Calculated properties

* Sn$_2$Sb$_2$Se$_5$ (Cm): DFT-PBEsol bulk modulus K 40 GPa
* corundum Al$_2$O$_3$, gallium hopping between interstitial positions, charge state +3: DFT-r2SCAN (remark: this method missed its lab check) 3D migration barrier 2.74 eV
* KLiSeCl6 (P312): r2SCAN+rVV10 shifted to the HSE06 gap refractive index in the long-wavelength limit 2.03, electronic part of the relative permittivity (ε$_{el}$) 4.12, index of refraction at 589 nm 2.15, long-wavelength birefringence 0.029, birefringence (λ = 589 nm) 0.043, Abbe number 11
* CsAsF$_4$(1 0 0) slab (C2), 7.6 Å thick layer: DFT-r2SCAN surface energy σ 0.10 J/m2
* Li$_2$CuSb (P6$_3$/mmc): DFT-r2SCAN phonon mean free path at which the normalized cumulative κ$_L$ reaches 0.5 (BTE with r2SCAN, T = 300 K) 35.9 nm, four-phonon contribution to the total scattering rate of heat-carrying phonons at room temperature (r2SCAN) 13 %
* NbMnAuSnSi (Pmc2$_1$): DFT-r2SCAN cell volume per atom 17.5 Å3/atom
* PtSiP$_2$ (P$\bar{4}$m2): DFT (LDA) lowest optical phonon frequency at Γ (imaginary shown as negative) 119.8 1/cm
* In3Ga (Imm2): DFT-r2SCAN R(450 nm) 91 %, R(550 nm) 91 %, R(633 nm) 92 %, R(650 nm) 92 %
* gamma-WO$_3$, sulfur on the oxygen site, reduced coordinates (0.22, 0.04, 0.51), position 4e: r2SCAN with HSE06 band edges (remark: further charges may be stable) 0–0 transition energy for hole capture starting from charge state 0 1.97 eV, reorganization energy for hole capture by the q = 0 defect 1.06 eV, mean energy of the phonons coupled to hole capture by a centre of charge 0 56 meV, Huang–Rhys factor (lower bound) for hole capture in the 0 charge state 18.9, classical barrier ΔE$_b$ for non-radiative hole capture in the 0 charge state 0.19 eV, PL band maximum ħω_max for radiative capture of a VBM hole in charge state 0 0.91 eV
* CeAc(BO$_3$)$_2$ (C2/c): r2SCAN+U total magnetic moment per atom 0.10 μ_B/atom
* olivine-type MgAl$_2$S$_4$, europium on the magnesium site: r2SCAN with HSE06 band edges unpaired electron number in the q = +1 state 6, unpaired electron number in the q = 0 state 7
* Sr$_2$CaPd$_7$B$_2$ (R$\bar{3}$m): DFT-r2SCAN imaginary part of the interband dielectric function at 0.5 eV 51, imaginary part of the interband dielectric function at 0.75 eV 51, imaginary part of the interband dielectric function at 1 eV 39, imaginary part of the interband dielectric function at 1.25 eV 27, imaginary part of the interband dielectric function at 1.5 eV 19, imaginary part of the interband dielectric function at 2 eV 16
* BaSrSiO$_4$ (P2$_1$2$_1$2$_1$), T/K = 300: DFT-r2SCAN third- to second-order force ratio F$_3$/F$_2$ in percent at classical thermal displacements 15, Γ$_{4ph}$ as a percentage of Γ$_{total}$ for heat-carrying phonons 8, Wigner coherence term as a percentage of total κ$_L$ 20
* interface of Ca$_{0.5}$Sr$_{0.5}$TiO$_3$ with KNbO$_3$, coherently strained to (001)-oriented YScO$_3$: a dielectric-dependent hybrid + spin-orbit coupling valence band offset E$_v$(Ca0.5Sr0.5TiO3) − E$_v$(KNbO3) 0.114 eV, computed bandgap of Ca0.5Sr0.5TiO3 3.620 eV, computed bandgap of KNbO$_3$ 2.945 eV
* CuAsO$_4$ (C2/m), oxygen self-interstitial, chemical potentials set by the host's decomposition products: r2SCAN+rVV10 with HSE06 band edges formation energy (E$_F$ = E$_g$/2) 1.37 eV
* BaGa4O7 (C2/c), holes: r2SCAN + spin-orbit coupling Seebeck coefficient S at room temperature and doping concentration 1e+18 cm⁻³ 688 μV K⁻¹, Seebeck coefficient S at room temperature and doping concentration 1e+19 cm⁻³ 490 μV K⁻¹, Seebeck coefficient S at room temperature and doping concentration 1e+20 cm⁻³ 289 μV K⁻¹, Seebeck coefficient S at room temperature and doping concentration 1e+21 cm⁻³ 74 μV K⁻¹
* La$_6$As$_5$Se (C2/m): r2SCAN+rVV10 imaginary part of the interband dielectric function at 0.5 eV 0.22, imaginary part of the interband dielectric function at 0.75 eV 0.08, imaginary part of the interband dielectric function at 1 eV 0.04, imaginary part of the interband dielectric function at 1.25 eV 0.31, imaginary part of the interband dielectric function at 1.5 eV 3.1, imaginary part of the interband dielectric function at 2 eV 7.7
* Hf$_2$TiO$_6$ (P4$_2$/mnm): DFT-HSE06 computed energy band gap 4.31 eV
* La8RuCu2 (C2/m): DFT-r2SCAN computed energy band gap 0.00 eV
* Ga$_{12}$TeS$_{11}$ (P1): HSE06+D3 computed energy band gap 1.94 eV
* ZnInAl (P4/nmm): DFT-PBEsol lowest optical phonon frequency at Γ (imaginary shown as negative) 58.11 1/cm
* Ce3ReN6 (Cmc21): DFT-r2SCAN saturation magnetization 0.076 T, spin polarisation at the Fermi level 100 %
* MgZnPdF6 (P-31c): DFT-HSE06 electronic part of the relative permittivity (ε$_{el}$) 2.45, optical refractive index 1.56, optical birefringence 0.008, sub-bandgap reflectance 0.048, α$_{el}$ 8.38 Å³ per formula unit
* CrTa$_2$SeS$_5$ (Cm): r2SCAN+rVV10 normalized volume derivative of the magnetic moment, (V/M)(dM/dV) 0.58, bulk modulus −V(∂P/∂V) 34.5 GPa
* Ti$_3$Cr$_3$GaGe$_2$ (Pnma): PBEsol+DMFT at 600 K with a fixed double counting, paramagnetic band gap of the paramagnetic state from DMFT 0.0 eV, m*/m$_{DFT}$ from DMFT 1.43, γ$_{DMFT}$ per f.u. 15.4 mJ/(mol K²), DMFT instantaneous local magnetic moment 2.21 Bohr magnetons, DMFT local moment m$_{loc}$ on long timescales 0.55 Bohr magnetons
* Hf$_2$Co$_3$As (P6$_3$/mmc), double counting: fixed, bands: pbesol, kelvin: 600: PBEsol+DMFT at 600 K with a fixed double counting magnetic-ion contribution to the states at the poorer edge of the DMFT gap (0 if there is no gap or a wide band sets it) 0.00 %
* Mo$_2$NiRh (Pmmn): DFT-r2SCAN colour parameter L* 83, a* -1, b* value -1, chroma (C*$_{ab}$) 1
* Nb$_{10}$Sn$_3$Ge$_3$ (Fmm2): DFT-r2SCAN density of states at the Fermi level 0.49 per eV per atom
* Ba3MgGeN4 (Pnna), (011) surface, ending in Ge over BaN, from the bulk band edges: DFT-r2SCAN E$_{vac}$ − E$_{CBM}$ 1.41 eV
* IrPSe (Pca2$_1$), T/K = 600: DFT-r2SCAN median mean free path of heat carriers 63 nm, thermal-conductivity-weighted median phonon group velocity 3.1 km s⁻¹, median phonon lifetime (heat-carrying modes) 20 ps
* Mn$_6$O$_7$F$_5$ (P1): r2SCAN+U width of the fully spin-polarized energy window below the VBM 1.18 eV, CBM offset between the two spin channels 2.01 eV
* SrCdOSe (P63mc): AM05 orientationally averaged effective hole mass (harmonic average) 0.378 mₑ